Simulation summary

formula; symmetry; functional; result
BaScPd2Ga2; P-3m1, no. 164; DFT (r2SCAN); "magnitude of the Sc quadrupole coupling constant 8.91 MHz; maximum scandium nuclear quadrupole resonance (NQR) frequency 1.91 MHz; zz component of the Pd electric-field-gradient tensor in its principal axis system 8.99 ×10²¹ V/m²; η of the EFG at Pd 0.00; magnitude of the Pd quadrupole coupling constant 144 MHz; maximum palladium nuclear quadrupole resonance (NQR) frequency 43.1 MHz"
ScNb2Pt9; P4/mmm, no. 123; DFT (r2SCAN); "magnitude of the Nb quadrupole coupling constant 13.2 MHz; maximum niobium nuclear quadrupole resonance (NQR) frequency 2.20 MHz"
Ba2ZnBiSb; P2_1/m, no. 11; r2SCAN+rVV10; "magnitude of the Bi quadrupole coupling constant 295 MHz; maximum bismuth nuclear quadrupole resonance (NQR) frequency 45.3 MHz; zz component of the Sb electric-field-gradient tensor in its principal axis system 22.4 ×10²¹ V/m²; η of the EFG at Sb 0.42; magnitude of the Sb quadrupole coupling constant 295 MHz; maximum antimony nuclear quadrupole resonance (NQR) frequency 85.6 MHz"
LiNi2P3O10; P21/m; r2SCAN+U; "magnitude of the Ni quadrupole coupling constant 4.29 MHz; maximum nickel nuclear quadrupole resonance (NQR) frequency 2.44 MHz"
Sc2NiPt; P4/mmm; DFT (r2SCAN); "magnitude of the Ni quadrupole coupling constant 0.470 MHz; maximum nickel nuclear quadrupole resonance (NQR) frequency 0.235 MHz"
Sr2Mg3Ga2; C2/m, no. 12; DFT (r2SCAN); "magnitude of the Ga quadrupole coupling constant 16.7 MHz; maximum gallium nuclear quadrupole resonance (NQR) frequency 8.38 MHz"
BaLaBiO4; Imma, no. 74; DFT (r2SCAN); "magnitude of the La quadrupole coupling constant 111 MHz; maximum lanthanum nuclear quadrupole resonance (NQR) frequency 23.8 MHz; zz component of the Bi electric-field-gradient tensor in its principal axis system -7.58 ×10²¹ V/m²; η of the EFG at Bi 0.85; magnitude of the Bi quadrupole coupling constant 77.3 MHz; maximum bismuth nuclear quadrupole resonance (NQR) frequency 12.1 MHz"
HfNi3; P6_3/mmc, no. 194; DFT (r2SCAN); "magnitude of the Ni quadrupole coupling constant 12.6 MHz; maximum nickel nuclear quadrupole resonance (NQR) frequency 7.20 MHz"
K2LaBiTe4; P2/m, no. 10; r2SCAN+rVV10; "magnitude of the Bi quadrupole coupling constant 62.8 MHz; maximum bismuth nuclear quadrupole resonance (NQR) frequency 10.1 MHz"
Pt2InS3; P-3m1, no. 164; DFT (r2SCAN); "magnitude of the S quadrupole coupling constant 7.97 MHz; maximum sulfur nuclear quadrupole resonance (NQR) frequency 4.13 MHz"
BaAu2In; R-3m; DFT (r2SCAN); "magnitude of the In quadrupole coupling constant 255 MHz; maximum indium nuclear quadrupole resonance (NQR) frequency 42.5 MHz"
MnPd4Sb; C2/m, no. 12; DFT (r2SCAN); "magnitude of the Sb quadrupole coupling constant 50.2 MHz; maximum antimony nuclear quadrupole resonance (NQR) frequency 14.5 MHz"
NaGeTeO5; C2/c, no. 15; DFT (r2SCAN); "magnitude of the Ge quadrupole coupling constant 9.97 MHz; maximum germanium nuclear quadrupole resonance (NQR) frequency 1.55 MHz; zz component of the Te electric-field-gradient tensor in its principal axis system 6.81 ×10²¹ V/m²; η of the EFG at Te 0.80"
C16H12Cl2OS; P2_1, no. 4; r2SCAN+rVV10; "magnitude of the S quadrupole coupling constant 35.5 MHz; maximum sulfur nuclear quadrupole resonance (NQR) frequency 19.8 MHz"
CaGe2Br6; C2/m, no. 12; r2SCAN+rVV10; "magnitude of the Ge quadrupole coupling constant 3.38 MHz; maximum germanium nuclear quadrupole resonance (NQR) frequency 0.561 MHz"
Zr2NiBi; P21/m; DFT (r2SCAN); "magnitude of the Bi quadrupole coupling constant 93.6 MHz; maximum bismuth nuclear quadrupole resonance (NQR) frequency 14.7 MHz"